First-principles data

F-43m HoNiSb(110) on I41/a NbO2(100) by r²SCAN+rVV10 -> work of interfacial separation 1.54 J/m^2, shortest interatomic distance across the interface 2.00 Å, interfacial dipole -0.04 eV
Fm-3m Al(110) on Pnma BaH2(100) by r²SCAN+rVV10 (remark: this method failed a lab check: work of separation) -> work of interfacial separation 1.10 J/m^2
Fm-3m KI(110) on F-43m ZnSe(110) by r²SCAN+rVV10 -> work of interfacial separation 0.268 J/m^2, shortest interatomic distance across the interface 2.81 Å, interfacial dipole -1.44 eV
Fm-3m Rb2SnCl6(100) on P4/mmm K2PdCl4(001) by r²SCAN+rVV10 -> work of interfacial separation 0.574 J/m^2, shortest interatomic distance across the interface 3.32 Å, interfacial dipole 0.511 eV
P-6m2 MoP(0001) on I4/mmm Mn3Ga(001) by r²SCAN+rVV10 -> work of interfacial separation 4.89 J/m^2, shortest interatomic distance across the interface 2.53 Å, contact potential -0.03 eV
F-43m CdTe(100) on Aea2 Si2CN4(100) by r²SCAN+rVV10 -> work of interfacial separation 0.451 J/m^2, shortest interatomic distance across the interface 2.19 Å, interfacial dipole -0.924 eV
Fm-3m YH2(110) on F-43m ZnS(110) by r²SCAN+rVV10 (remark: this method failed a lab check: work of separation) -> work of interfacial separation 1.47 J/m^2
Fm-3m Pt(100) on Fm-3m Au(100), fit 3 by r²SCAN+rVV10 -> work of interfacial separation 3.40 J/m^2, shortest interatomic distance across the interface 2.66 Å, contact potential 0.714 eV
P4/mmm CoPt(100) on C2/m Y2Si2O7(110) by r²SCAN+rVV10 (remark: this method failed a lab check: work of separation) -> work of interfacial separation 1.19 J/m^2
Im-3m V(110) on F-43m BP(110) by r²SCAN+rVV10 (remark: this method failed a lab check: work of separation) -> work of interfacial separation 4.05 J/m^2
I4/mmm Bi2O2Te(103) on Fd-3m Ge(110), fit 2 by r²SCAN+rVV10 -> work of interfacial separation 1.10 J/m^2, shortest interatomic distance across the interface 1.87 Å
Mo(110) on Y2SiO5(001) (X2 oxyorthosilicate structure) by r²SCAN+rVV10 (remark: this method failed a lab check: a work of adhesion's change between two substrates) -> work of separation (WoS) 1.42 J/m^2, interfacial work of adhesion (bounded above by 2γ of the metal) 1.42 J/m^2, wetting angle 125 degrees
Pm-3m ZrIr3(100) on C2/m Ni3Sn4(001) by r²SCAN+rVV10 -> work of interfacial separation 4.65 J/m^2, shortest interatomic distance across the interface 2.61 Å, contact potential 0.74 eV
Pm-3m TlCl(100) on I4mm BaSrTi2O6(110) [perovskite (100)] by r²SCAN+rVV10 -> work of interfacial separation 0.67 J/m^2, shortest interatomic distance across the interface 2.67 Å, interfacial dipole -0.97 eV
Pm-3m K3OI(100) on Fm-3m ZrO2(110) by r²SCAN+rVV10 -> work of interfacial separation 1.67 J/m^2, shortest interatomic distance across the interface 2.05 Å, interfacial dipole -3.04 eV
P3_121 BeF2(10-10) on Pnma ScAlO3(100), fit 2 by r²SCAN+rVV10 -> work of interfacial separation 1.81 J/m^2, shortest interatomic distance across the interface 1.57 Å, interfacial dipole 1.17 eV